Calculated properties

Task: estimate the r2SCAN meta-GGA result for substitutional phosphorus on the carbon site in rock-salt thorium(IV) carbide (space group Fm-3m) (1 in every 16 substituted).
Answer: lattice parameter a 5.404 Å, average nearest-neighbor distance at the 6-coordinate dopant site 2.829 Å and relative change in volume per atom 2.338 %

Task: estimate the r2SCAN meta-GGA result for a (110)-oriented surface of Li3Au (space group Fm-3m) (Li3Au-terminated, with Li3Au beneath).
Answer: tensile surface stress τ averaged over in-plane directions 0.1 N/m

Task: estimate the HSE06 hybrid DFT result for BaMg2WN4 (space group I-42m).
Answer: calculated E_g (direct) 3.76 eV

Task: estimate the r2SCAN+SOC result for K2RbPS4 (space group I-42m).
Answer: directionally averaged hole effective mass (harmonic mean) 2.002 m_e

Task: estimate the r2SCANh result for TlAgZn14S16 (space group P-4m2).
Answer: ΔE_f -0.91 eV per atom

Q: What does HSE06 hybrid DFT give for Pb2PaVO6 (space group P2_1/c)?
A: The calculated bandgap is 2.48 eV.

Q: What does r2SCAN meta-GGA give for Sc2MgIn9 (space group P4/mmm)?
A: The bare intraband plasma frequency ħω_p is 5.80 eV, the minimum unscreened plasma energy over polarizations is 5.71 eV, the lowest plasmon excitation energy is 11.94 eV, the quasi-static Q_LSPR (−ε_1/ε_2) at 633 nm is 0.94, the solar absorptance α_s (opaque) is 24 % and the visible light transmission (VLT) through a 10 nm film is 17 %.

Q: What does r2SCAN+rVV10 with HSE06 band edges give for a hexagonal SrPd5(0001) contact to cubic Ge(111) (remark: this method failed a lab check: a barrier's change between two metals on one substrate)?
A: The n-type Schottky barrier height is 0.63 eV and the p-type Schottky barrier height is 0.04 eV.